Computed values

r2SCAN predicts that La8Rh3IrAu4 (R-3m) (remark: metallic, and in good metals electrons carry most of the heat) has a ratio of bulk to shear moduli (K/G) of 2.65, a longitudinal sound velocity of 3.26 km s⁻¹, a transverse sound velocity of 1.64 km s⁻¹, a mean sound speed of 1.83 km s⁻¹, a θ_Debye of 180 K and a κph,min of 0.40 W/(m K).
r2SCAN gives PdPt2Ga6 (P-3m1) (remark: metallic, and in good metals electrons carry most of the heat) a ratio of bulk to shear moduli (K/G) of 5.87, a longitudinal sound velocity of 3.99 km s⁻¹, a transverse sound velocity of 1.49 km s⁻¹, a mean sound speed of 1.69 km s⁻¹, a θ_Debye of 194 K and a κph,min of 0.58 W/(m K).
r2SCAN predicts that the Y-Au-Ga compound YAu₃Ga₃ (P2₁/m) (remark: metallic, and in good metals electrons carry most of the heat) has a ratio of bulk to shear moduli (K/G) of 3.67, a longitudinal sound velocity of 3.56 km s⁻¹, a transverse sound velocity of 1.59 km s⁻¹, a mean sound speed of 1.80 km s⁻¹, a θ_Debye of 201 K and a κph,min of 0.53 W/(m K).
r2SCAN gives the Ba-La-Sn compound BaLaSn₂ (Cmcm) (remark: metallic, and in good metals electrons carry most of the heat) a ratio of bulk to shear moduli (K/G) of 1.53, a longitudinal sound velocity of 3.55 km s⁻¹, a transverse sound velocity of 2.09 km s⁻¹, a mean sound speed of 2.32 km s⁻¹, a θ_Debye of 209 K and a κph,min of 0.39 W/(m K).
r2SCAN predicts that the Hf-Cu-Au compound Hf₂Cu₃Au (P4mm) (remark: metallic, and in good metals electrons carry most of the heat) has a ratio of bulk to shear moduli (K/G) of 3.63, a longitudinal sound velocity of 4.01 km s⁻¹, a transverse sound velocity of 1.80 km s⁻¹, a mean sound speed of 2.03 km s⁻¹, a θ_Debye of 241 K and a κph,min of 0.67 W/(m K).
r2SCAN+U predicts that MgMnAu₂O₆ (magnesium manganese gold oxide) (C2/c) has a ratio of bulk to shear moduli (K/G) of 1.69, a longitudinal sound velocity of 4.68 km s⁻¹, a transverse sound velocity of 2.69 km s⁻¹, a mean sound speed of 2.99 km s⁻¹, a θ_Debye of 391 K and a κph,min of 1.1 W/(m K).
r2SCAN gives Ba2NiRuGa6 (R-3m) (remark: metallic, and in good metals electrons carry most of the heat) a ratio of bulk to shear moduli (K/G) of 1.94, a longitudinal sound velocity of 4.40 km s⁻¹, a transverse sound velocity of 2.43 km s⁻¹, a mean sound speed of 2.71 km s⁻¹, a θ_Debye of 291 K and a κph,min of 0.67 W/(m K).
r2SCAN predicts that Mn₂FeSi (manganese iron silicide) (F4̄3m) (remark: metallic, and in good metals electrons carry most of the heat) has a ratio of bulk to shear moduli (K/G) of 1.36, a longitudinal sound velocity of 6.15 km s⁻¹, a transverse sound velocity of 3.75 km s⁻¹, a mean sound speed of 4.14 km s⁻¹, a θ_Debye of 549 K and a κph,min of 1.5 W/(m K).
r2SCAN+U gives sillenite-type Bi₁₂VO₂₀ (remark: metallic, and in good metals electrons carry most of the heat) a ratio of bulk to shear moduli (K/G) of 1.82, a longitudinal sound velocity of 3.20 km s⁻¹, a transverse sound velocity of 1.80 km s⁻¹, a mean sound speed of 2.00 km s⁻¹, a θ_Debye of 235 K and a κph,min of 0.59 W/(m K).
r2SCAN gives the Ca-Pt-Ag-Ga compound Ca₂Pt₄AgGa₃ (P4̄m2) (remark: metallic, and in good metals electrons carry most of the heat) a ratio of bulk to shear moduli (K/G) of 3.95, a longitudinal sound velocity of 3.88 km s⁻¹, a transverse sound velocity of 1.69 km s⁻¹, a mean sound speed of 1.90 km s⁻¹, a θ_Debye of 213 K and a κph,min of 0.57 W/(m K).
r2SCAN+rVV10 predicts that C₂₂H₃₄N₂Ni₂O₂₀ (P1̄) has a ratio of bulk to shear moduli (K/G) of 2.43, a longitudinal sound velocity of 5.06 km s⁻¹, a transverse sound velocity of 2.61 km s⁻¹, a mean sound speed of 2.92 km s⁻¹, a θ_Debye of 425 K and a κph,min of 1.4 W/(m K).
r2SCAN predicts that TlAlV₂O₈ (thallium aluminum vanadium oxide) (C2/m) has a ratio of bulk to shear moduli (K/G) of 1.93, a longitudinal sound velocity of 5.58 km s⁻¹, a transverse sound velocity of 3.09 km s⁻¹, a mean sound speed of 3.44 km s⁻¹, a θ_Debye of 441 K and a κph,min of 1.2 W/(m K).
r2SCAN predicts that the Sr-Ca-Pd-Ga compound Sr₂CaPd₄Ga₃ (P4̄m2) (remark: metallic, and in good metals electrons carry most of the heat) has a ratio of bulk to shear moduli (K/G) of 3.82, a longitudinal sound velocity of 3.79 km s⁻¹, a transverse sound velocity of 1.67 km s⁻¹, a mean sound speed of 1.88 km s⁻¹, a θ_Debye of 202 K and a κph,min of 0.51 W/(m K).
r2SCAN+U gives ZnMnP₂O₇ (P1̄) a ratio of bulk to shear moduli (K/G) of 2.56, a longitudinal sound velocity of 7.01 km s⁻¹, a transverse sound velocity of 3.55 km s⁻¹, a mean sound speed of 3.98 km s⁻¹, a θ_Debye of 532 K and a κph,min of 1.6 W/(m K).
r2SCAN+rVV10 predicts that Ag₂SnTe₃ (silver tin telluride) (Fdd2) has a ratio of bulk to shear moduli (K/G) of 3.53, a longitudinal sound velocity of 3.10 km s⁻¹, a transverse sound velocity of 1.41 km s⁻¹, a mean sound speed of 1.58 km s⁻¹, a θ_Debye of 147 K and a κph,min of 0.32 W/(m K).
r2SCAN gives Ti₂CoRh₂CuAl₂ (P4̄m2) (remark: metallic, and in good metals electrons carry most of the heat) a ratio of bulk to shear moduli (K/G) of 2.23, a longitudinal sound velocity of 6.33 km s⁻¹, a transverse sound velocity of 3.35 km s⁻¹, a mean sound speed of 3.75 km s⁻¹, a θ_Debye of 468 K and a κph,min of 1.3 W/(m K).